Crystal & Space group & Case & Method & Remark & Result \\
\hline
Nb$_{3}$O$_{8}$ & Pmma, No. 51 & - & DFT-r2SCAN & - & Nb–O nearest-neighbor distance 1.89 angstrom \\
CaSnN2 & I-42d & - & TASK & - & effective mass of electrons 0.34 m₀ \\
CuNiRu & Imm2, No. 44 & at p = 7.5 GPa & DFT-PBEsol & - & volume 11.5 Å3/atom \\
silicon carbide & P3m1, No. 156 & uniaxial [11$\bar{2}$0] strain of -3% & DFT-HSE06 & - & wavenumber of the lowest-lying optical phonon at the Brillouin zone centre (negative if imaginary) 167.7 cm⁻¹ \\
cubic yttrium oxide & Ia$\bar{3}$, No. 206 & complex formed by Ca incorporated on the Y sublattice and Ca incorporated on the Y sublattice & DFT-HSE06 & the host may rearrange around Ca_Y–Ca_Y(+1) & total spin moment for q = +1 1 μ_B \\
AuCaSrZn & Amm2, No. 38 & - & DFT-r2SCAN & - & density of states at the Fermi energy 0.61 per eV per atom \\
amorphous Al-Si-O (cation ratio Al:Si = 58:42) & - & - & r2SCAN+rVV10 & a learned potential made the glass & optical relative permittivity ε$_{opt}$ 2.53; static dielectric constant κ 6.30 \\
AcB$_{4}$Co$_{4}$Y & P4/mmm, No. 123 & - & DFT-r2SCAN & - & mean Bader basin volume V$_{Bader}$ of Y 13.9 Å3; mean Bader basin volume V$_{Bader}$ of Ac 23.3 Å3; mean Bader basin volume V$_{Bader}$ of Co 11.5 Å3; mean Bader basin volume V$_{Bader}$ of B 11.3 Å3 \\